Calculations on YAg3Se3 (R-3, #148) with r2SCAN+SOC yield a valence split off energy of 0.25 eV, a valence spin splitting of 0.00 meV, a valence spin splitting coefficient α of 0.00 eV Å, a conduction spin splitting of 0.00 meV and a conduction spin splitting coefficient α of 0.00 eV Å. With r2SCAN+SOC, we obtain for LiCaCoH6 (F-43m, #216) a valence split off energy of 0.10 eV, a valence spin splitting of 0.00 meV and a conduction spin splitting of 0.00 meV.